## KRbGe2Cl6 (P2_1, No. 4)
r2SCAN+rVV10 results
density: 2.88 g/cm³
energy above competing phases: 7 meV/atom
cohesive energy: 3.32 eV/atom

## InGeSbO6 (P312, No. 149)
r²SCAN results
density: 6.60 g/cm³
energy above competing phases: 14 meV/atom
cohesive energy: 4.62 eV/atom

## KCdI3 (Pnma)
r²SCAN results
density: 4.58 g/cm³
energy above competing phases: 31 meV/atom
cohesive energy: 2.23 eV/atom

## Pd2Cu3Cd4In (R-3m)
r²SCAN results
density: 9.84 g/cm³
energy above competing phases: 60 meV/atom
cohesive energy: 2.83 eV/atom
states at Fermi level: 0.31 per eV per atom

## LaB2N3 (Cm, No. 8)
r²SCAN results
density: 4.65 g/cm³
energy above competing phases: 63 meV/atom
cohesive energy: 6.55 eV/atom

## CuIr (P4/mmm, No. 123)
GGA-PBEsol results
density: 16.50 g/cm³
mean distance to the nearest neighbour: 2.618 Å
lattice constant a: 2.657 Å
lattice constant c: 3.647 Å
mean distance from the Ir site to its 12 nearest neighbours: 2.631 Å

## ReV (Pm-3m, No. 221)
GGA-PBE results
density: 14.08 g/cm³
energy above competing phases: -175 meV/atom
cohesive energy: 6.97 eV/atom
states at Fermi level: 0.51 per eV per atom

## EuTaCN (R3m)
r²SCAN results
density: 11.27 g/cm³
cohesive energy: 6.50 eV/atom
states at Fermi level: 0.44 per eV per atom